We ran SevenNet-0 (machine-learned potential) on Ir1 K1 Te2 [P-3m1] and found that its unit cell volume is 117.2 Å³, its number of atoms in the cell is 4 and its volume per atom is 29.30 Å³. When Rh3 Ti5 [P4/mmm] is calculated with PET-OMat-S (machine-learned potential), the unit cell volume is 122.7 Å³, the number of formula units Z is 1 and the volume per atom is 15.34 Å³. We ran DFT-r2SCAN on Ag1 Li1 Sb1 [F-43m] and found that its unit cell volume is 268.6 Å³ and its number of atoms in the cell is 12. We ran DFT-r2SCAN on La2 O6 Pd1 Zn1 [R-3] and found that its unit cell volume (hexagonal axes) is 370.8 Å³ and its number of atoms in the cell is 30. When CdCl2-type CoCl2 is calculated with revPBE+D3 (remark: D3 may have made this false), the unit cell volume (hexagonal axes) is 179.7 Å³, the number of atoms in the cell is 9 and the volume per atom is 19.97 Å³. We ran DFT (LDA) on O6 Pb2 Ti1 [P-31m] and found that its unit cell volume is 109.5 Å³ and its number of atoms in the cell is 9. We ran DFT (LDA) on Al1 Ni2 V1 [Fm-3m] and found that its unit cell volume is 183.2 Å³ and its number of atoms in the cell is 16. When YMg2Ga9 [P4/mmm] is calculated with DFT-r2SCAN, the unit cell volume is 218.5 Å³ and the number of atoms in the cell is 12. We ran DFT-r2SCAN on Nb1 Pd1 Pt1 [Imm2] and found that its unit cell volume is 94.14 Å³ and its number of formula units Z is 2. We ran DFT-r2SCAN on rutile IrO2 and found that its unit cell volume (6 atoms) is 63.66 Å³. We ran r2SCAN+rVV10 on chalcopyrite LiGaTe2 [I-42d] and found that its unit cell volume is 471.7 Å³, its number of atoms in the cell is 16 and its volume per atom is 29.48 Å³. When Br1 Ca4 I1 N2 [R-3m] is calculated with DFT-PBEsol, the unit cell volume (hexagonal axes) is 503.6 Å³ and the number of formula units Z is 3. We ran DFT-r2SCAN on Ba2 Nb10 O32 Ta5 [R3] and found that its unit cell volume (hexagonal axes, 147 atoms) is 1879 Å³ and its volume per atom is 12.78 Å³. We ran DFT-r2SCAN on C1 F2 Y2 [P-3m1] and found that its unit cell volume (Z = 1) is 73.50 Å³. When Al3PtAu2 [P4/mmm] is calculated with MACE-MPA-0 (machine-learned potential) (remark: doubtful: it relaxed to a cell whose proportions differ from the given one's by over 8%), the unit cell volume is 94.41 Å³ and the number of formula units Z is 1. When Pt2 Se4 Te2 V1 [C2/m] is calculated with DFT-PBEsol, the unit cell volume (18 atoms) is 392.5 Å³.